| Compound | Symmetry | Functional | Total spin moment per formula unit [μB] |
|---|---|---|---|
| Ag2CoCl4 | I-42m, tetragonal | r²SCAN+U+rVV10 | 3.00 |